MnPbCaBr6 (space group P-31c) by r2SCAN+U+rVV10 -> shortest Mn–Br distance 2.70 Å, shortest Ca–Br distance 2.87 Å, shortest Pb–Br distance 3.03 Å
Ni3MgLa2Sb4 (space group P-4m2) by r2SCAN -> shortest Ni–Sb distance 2.54 Å, shortest Mg–Sb distance 2.74 Å, shortest La–Sb distance 3.40 Å